Simulation summary

crystal & space group & theory & R(450 nm) [%] & R(550 nm) [%] & R(633 nm) [%] & R(650 nm) [%] \\
\hline
Mg₈PdZn₂ & C2/m & r2SCAN & 81 & 80 & 80 & 80 \\
ordered AgGa₀.₅Al₀.₅ & C2/c & r2SCAN & 74 & 72 & 72 & 72 \\
SrIr₂As₂ & I4/mmm & r2SCAN & 37 & 39 & 45 & 45 \\
La2PdGa8 & P4/mmm & r2SCAN & 69 & 70 & 68 & 67 \\
LaMg₃Ir₂ & C2/m & r2SCAN & 55 & 56 & 59 & 59 \\
Ir₂AgGa₂ & P4/mbm & r2SCAN & 43 & 52 & 52 & 53 \\
MoPt₂ & Immm & r2SCAN & 67 & 63 & 60 & 60 \\
Ca2Zn3Sn & Fmmm & r2SCAN & 48 & 61 & 65 & 65 \\
SrZn₅ & Cmcm & r2SCAN & 60 & 63 & 56 & 55 \\
NbS & Pnma & r2SCAN & 53 & 49 & 52 & 52 \\
CaPdZnGa₂ & I-4m2 & r2SCAN & 47 & 66 & 69 & 70 \\
La8GeSe7 & Fm-3m & r2SCAN+rVV10 & 18 & 25 & 25 & 25 \\